r²SCAN+rVV10 predicts that I4/mcm Hf2Ge(211) on P6/mmm VB2(10-12) has a work of interfacial separation of 4.13 J m⁻², a shortest nearest-neighbor distance across the interface of 2.08 angstrom and a contact potential difference Φ(Hf2Ge) − Φ(VB2) of -0.874 eV.